## Mn2CoGe (P4/mmm), +3% biaxial strain in the (001) plane, other dimensions held
DFT-PBEsol results
remark: doubtful
magnetocrystalline anisotropy (positive for an easy axis): 0.120 meV/atom
magnetocrystalline anisotropy per volume (positive for an easy axis): 1.565 MJ/m³